Simulation summary

| compound | space group | functional | remark | result |
|---|---|---|---|---|
| L12 Fe3Pt | Pm-3m | PBEsol | without LO-TO splitting | highest Γ-point phonon frequency 291 cm-1 |
| CdZnSe2 | P-4m2 | r2SCAN | - | atomic volume 26 Å³ per atom |